{"compound": "LiZr5Ga3", "space_group": "P63/mcm", "method": "DFT (r2SCAN)", "volume of the conventional unit cell (18 atoms) [Å³]": 348.3}
{"compound": "VSnO4", "space_group": "Cmmm", "method": "PET-OMat-S (machine-learned potential)", "volume of the unit cell (Z = 2) [Å³]": 137.4, "volume per atom [Å³]": 11.45}
{"compound": "tetragonal Sc7BiO4S8", "space_group": "No. 107", "method": "r²SCAN+D3(BJ)", "cell volume V (40 atoms) [Å³]": 702.9, "volume per atom [Å³]": 17.57}
{"compound": "cubic Nb3Sb", "space_group": "No. 223", "method": "revPBE", "conventional cell volume (8 atoms) [Å³]": 151.6}
{"compound": "L12 Ni3Fe", "space_group": "Pm-3m", "method": "DFT-PBE", "unit cell volume (4 atoms) [Å³]": 44.47}
{"compound": "pyrite-type magnesium peroxide", "method": "PET-OMat-S (machine-learned potential)", "unit cell volume (12 atoms) [Å³]": 117.7, "volume per atom [Å³]": 9.806}
{"compound": "rhombohedral PtCdF6", "space_group": "No. 148", "method": "PET-OMat-S+D3(BJ) (machine-learned potential)", "unit cell volume (hexagonal axes) [Å³]": 339.1, "number of atoms in the cell": 24, "volume per atom [Å³]": 14.13}
{"compound": "hexagonal RhTeCl", "space_group": "No. 186", "method": "r²SCAN+D4", "unit cell volume (Z = 2) [Å³]": 140.2}
{"compound": "InNiSb", "space_group": "F-43m", "method": "DFT-PBEsol", "cell volume (12 atoms) [Å³]": 237.0}
{"compound": "orthorhombic nickel chromite", "space_group": "No. 74", "method": "r²SCAN+U", "volume of the unit cell [Å³]": 288.7, "number of formula units Z": 4, "volume per atom [Å³]": 10.31}
{"compound": "CuPt-ordered InAlP2", "space_group": "No. 160", "method": "DFT-PBE", "cell volume (hexagonal axes) [Å³]": 282.0, "number of formula units Z": 3}
{"compound": "Ni4Au3", "space_group": "I4/mmm", "method": "DFT-PBEsol", "volume of the conventional unit cell [Å³]": 185.7, "number of atoms in the cell": 14}
{"compound": "tetragonal Li2BaNb2O7", "space_group": "No. 139", "method": "DFT (LDA)", "cell volume (24 atoms) [Å³]": 277.5, "volume per atom [Å³]": 11.56}
{"compound": "tetragonal Ag2Hg2TiS4", "space_group": "No. 121", "method": "DFT (r2SCAN)", "unit-cell volume (18 atoms) [Å³]": 410.5}
{"compound": "orthorhombic Co3Ni7", "space_group": "No. 38", "method": "PET-OMat-S (machine-learned potential)", "conventional cell volume [Å³]": 215.7, "number of formula units Z": 2}
{"compound": "CsCl-type MgPd", "space_group": "Pm-3m", "method": "DFT-PBEsol", "conventional cell volume [Å³]": 31.01, "number of atoms in the cell": 2, "volume per atom [Å³]": 15.50}
{"compound": "tetragonal BaCu2AlS4", "space_group": "No. 121", "method": "DFT-PBEsol", "unit-cell volume [Å³]": 323.8, "number of formula units Z": 2}
{"compound": "Ag7V8O24", "space_group": "P1", "method": "DFT (r2SCAN)", "cell volume (39 atoms) [Å³]": 493.4, "volume per atom [Å³]": 12.65}
{"compound": "rhombohedral Mg4RhPd2Au", "space_group": "No. 166", "method": "DFT-PBEsol", "unit cell volume (hexagonal axes, Z = 3) [Å³]": 375.3}
{"compound": "tetragonal MoPd8", "space_group": "No. 139", "method": "MEAM (force field)", "unit-cell volume (Z = 2) [Å³]": 265.5}
{"compound": "orthorhombic Cu2HgSnSe2S2", "space_group": "No. 42", "method": "MACE-MPA-0 (machine-learned potential)", "cell volume V [Å³]": 757.7, "number of atoms in the cell": 32, "volume per atom [Å³]": 23.68}
{"compound": "hexagonal C9H21O4P", "space_group": "No. 173", "method": "r²SCAN+rVV10", "volume of the conventional unit cell (Z = 2) [Å³]": 554.4}
{"compound": "cubic Zr6IrPb", "space_group": "No. 200", "method": "DFT (r2SCAN)", "cell volume [Å³]": 169.8, "number of atoms in the cell": 8}
{"compound": "orthorhombic ZrTi3N4", "space_group": "No. 65", "method": "GFN1-xTB (tight binding)", "volume of the conventional unit cell [Å³]": 301.2, "number of formula units Z": 4}
{"compound": "rhombohedral Tl2BaO2", "space_group": "No. 166", "method": "DFT (r2SCAN)", "unit cell volume (hexagonal axes, 15 atoms) [Å³]": 346.2}
{"compound": "Ta3FePd", "space_group": "Cmme", "method": "EAM (force field)", "conventional cell volume (Z = 8) [Å³]": 649.9}
{"compound": "monoclinic Fe5Pd7", "space_group": "No. 12", "method": "DFT (r2SCAN)", "unit cell volume [Å³]": 335.8, "number of formula units Z": 2}
{"compound": "monoclinic NbOICl2", "space_group": "No. 5", "method": "r²SCAN+rVV10", "unit-cell volume (20 atoms) [Å³]": 514.4}
{"compound": "Si3Ge5", "space_group": "Amm2", "method": "DFT (LDA)", "conventional cell volume [Å³]": 363.2, "number of formula units Z": 2}
{"compound": "rhombohedral AgB", "space_group": "No. 166", "method": "DFT (LDA)", "conventional cell volume (hexagonal axes, Z = 6) [Å³]": 138.4}
{"compound": "Fe3Si2", "space_group": "C2/m", "method": "DFT (r2SCAN)", "conventional cell volume [Å³]": 207.4, "number of atoms in the cell": 20, "volume per atom [Å³]": 10.37}
{"compound": "Tl2NiF6", "space_group": "F-43m", "method": "DFT (r2SCAN)", "volume of the conventional unit cell [Å³]": 581.0, "number of formula units Z": 4}